MnGe<sub>2</sub> (I4/mcm) | r²SCAN+DMFT at 600 K with a fixed double counting | daylight transmittance of a 10 nm film of the metal from dynamical mean-field theory 13 % | band gap in the paramagnetic state (DMFT optics) 0.0 eV | optical spectral weight ratio SW_DMFT/SW_band (0.5 eV cutoff) 85 % | α<sub>DMFT</sub>(λ = 5000 nm) 29.0 per μm | DMFT-calculated reflectivity R at λ = 5000 nm 84 % | solar absorptance α<sub>s</sub> of a planar surface (DMFT) 40.6 %